Calculated properties

Task: estimate the r²SCAN+U result for Sr3MnTiO7 (No. 107).
Answer: unit cell volume 300.2 Å³ and number of atoms in the cell 24

Task: estimate the DFT-PBEsol result for Lu2ZrB6 (R-3m).
Answer: unit cell volume (hexagonal axes) 286.2 Å³ and number of atoms in the cell 27

Q: What does DFT-PBEsol give for HgCu5 (No. 38)?
A: The unit cell volume (Z = 2) is 155.1 Å³.

Task: estimate the DFT-r2SCAN result for LuScTa2O8 (P2).
Answer: unit cell volume (12 atoms) 145.5 Å³

Task: estimate the DFT-PBE result for ordered Na0.5Li0.5TaO3 (No. 146).
Answer: unit cell volume (hexagonal axes, 30 atoms) 350.4 Å³

Q: What does DFT (LDA) give for Ni (No. 229)?
A: The unit cell volume (2 atoms) is 20.33 Å³.

Task: estimate the DFT-PBEsol result for CrNbAs2Cl2 (No. 10).
Answer: unit cell volume (6 atoms) 113.8 Å³ and volume per atom 18.96 Å³

Q: What does DFT-r2SCAN give for CaPtO3 (No. 63)?
A: The unit cell volume (20 atoms) is 228.4 Å³.

Q: What does PET-OMat-S (machine-learned potential) give for ordered In0.25Ga0.25Al0.5Sb (No. 8)?
A: The unit cell volume is 506.2 Å³, the number of atoms in the cell is 16 and the volume per atom is 31.64 Å³.

Q: What does r²SCAN+U give for Sr7PbW16O48 (C2/m)?
A: The unit cell volume is 2075 Å³ and the number of formula units Z is 2.

Q: What does DFT-PBE give for CdZn3S4 (No. 156)?
A: The unit cell volume is 172.3 Å³ and the number of formula units Z is 1.

Task: estimate the DFT-r2SCAN result for LiCeOS (P4/nmm).
Answer: unit cell volume 137.4 Å³, number of atoms in the cell 8 and volume per atom 17.17 Å³

Q: What does DFT-r2SCAN give for InOsO4 (P-421m)?
A: The unit cell volume (12 atoms) is 141.8 Å³.

Q: What does MACE-MPA-0 (machine-learned potential) give for Ti4CuBi2 (No. 140)?
A: The unit cell volume (Z = 4) is 540.1 Å³ and the volume per atom is 19.29 Å³.

Q: What does r²SCAN+rVV10 give for Al(OH)3 (P212121)?
A: The unit cell volume is 185.1 Å³ and the number of formula units Z is 4.

Task: estimate the MACE-MPA-0 (machine-learned potential) result for Sr4PtAu3As4 (No. 194).
Answer: unit cell volume 598.8 Å³ and number of atoms in the cell 24

Task: estimate the DFT-PBEsol result for Co4HfZrSi2Ge2 (No. 38).
Answer: unit cell volume 273.0 Å³ and number of formula units Z 2

Task: estimate the DFT-PBEsol result for LiYPdSi (No. 216).
Answer: unit cell volume (16 atoms) 259.5 Å³

Q: What does PET-MAD-S 1.6+D3(BJ) (machine-learned potential) give for Mo2SSe2Te (P21/m)?
A: The unit cell volume is 257.3 Å³ and the number of atoms in the cell is 12.

Task: estimate the DFT-PBEsol result for AlInO3 (No. 194).
Answer: unit cell volume (Z = 2) 109.1 Å³

Task: estimate the PET-OMAD-S (machine-learned potential) result for SbAs5 (No. 8).
Answer: unit cell volume (12 atoms) 267.3 Å³ and volume per atom 22.28 Å³

Task: estimate the r²SCAN-L result for NbV5C4 (No. 83).
Answer: unit cell volume 98.88 Å³, number of atoms in the cell 10 and volume per atom 9.888 Å³

Q: What does MACE-MPA-0 (machine-learned potential) give for Bi2O2Se (No. 139)?
A: The unit cell volume (Z = 2) is 190.6 Å³.

Q: What does r²SCAN+rVV10 give for B2AsP (No. 33)?
A: The unit cell volume is 201.0 Å³ and the number of formula units Z is 4.